Calculated properties

When monoclinic C4H4ClN3 (space group P2_1/c, #14) is calculated with r2SCAN+rVV10, the electron mass (at 5° from c) is 2.6 m_e, the electron mass (along b) is 5.1 m_e and the electron mass (at 5° from the normal to the bc plane) is 13 m_e.

We ran r2SCAN+rVV10 on monoclinic LiSH·H2O (space group C2/m, #12) and found that its electron mass (at 14° from the normal to the ab plane) is 0.42 m_e, its electron mass (along b) is 0.51 m_e and its electron mass (at 14° from a) is 0.66 m_e.

When monoclinic Cl8Cs2Sr3 (space group C2/m, #12) is calculated with r2SCAN+rVV10, the electron mass (along b) is 0.46 m_e, the electron mass (at 21° from c) is 0.51 m_e and the electron mass (at 14° from [101]) is 0.54 m_e.

When monoclinic NbRbS6 (space group Cc, #9) is calculated with r2SCAN+rVV10, the electron mass (at 9° from the normal to the ab plane) is 3.9 m_e, the electron mass (along b) is 8.5 m_e and the electron mass (at 9° from a) is 9.2 m_e.

When monoclinic Br3OPu2 (space group C2/m, #12) is calculated with r2SCAN+rVV10, the electron mass (along b) is 14 m_e and the electron mass (at 5° from a) is 46 m_e.

We ran r2SCAN meta-GGA on Sm3NS3 (space group Pnma) and found that its electron mass (along b) is 0.30 m_e, its electron mass (along c) is 0.86 m_e and its electron mass (along a) is 1.1 m_e.

We ran r2SCAN+U on rhombohedral CrMnO12P3Ti (space group R3c, #161) and found that its electron mass (in the ab plane) is 32 m_e and its electron mass (along c) is 27 m_e.

We ran r2SCAN+U on Ca2MnO4 (space group Pbam) and found that its electron mass (along c) is 0.94 m_e, its electron mass (along a) is 1.7 m_e and its electron mass (along b) is 22 m_e.

We ran r2SCAN meta-GGA on CsZn4SbO7 (space group P63mc) and found that its electron mass (in the ab plane) is 0.22 m_e and its electron mass (along c) is 0.21 m_e.

When rhombohedral GeLi3S8Sc3 (space group R-3m, #166) is calculated with r2SCAN meta-GGA, the electron mass (in the ab plane) is 0.24 m_e and the electron mass (along c) is 0.75 m_e.

When rhombohedral Bi3SbTe6 (space group R-3m, #166) is calculated with r2SCAN+rVV10, the electron mass (in the ab plane) is 0.13 m_e and the electron mass (along c) is 0.58 m_e.

When Ba6Sb3P (space group P21/c) is calculated with r2SCAN+rVV10, the electron mass (at 12° from a) is 0.29 m_e, the electron mass (along b) is 0.35 m_e and the electron mass (at 12° from the normal to the ab plane) is 0.38 m_e.

We ran r2SCAN+rVV10 on La3MgGaSe7 (space group P63) and found that its electron mass (in the ab plane) is 3.4 m_e and its electron mass (along c) is 0.66 m_e.

When triclinic As2CsSe4 (space group P-1, #2) is calculated with r2SCAN+rVV10, the electron mass (at 28° from [01−1]) is 0.52 m_e, the electron mass (at 20° from [1−1−1]) is 0.74 m_e and the electron mass (at 15° from [111]) is 1.9 m_e.

We ran r2SCAN+U on monoclinic CoO6P2 (space group C2/c, #15) and found that its electron mass (along c) is 34 m_e.

We ran r2SCAN meta-GGA on triclinic O11Sn4Sr4 (space group P1, #1) and found that its electron mass (at 12° from a) is 0.39 m_e, its electron mass (at 13° from the normal to the ac plane) is 0.83 m_e and its electron mass (at 4° from the normal to the ab plane) is 2.5 m_e.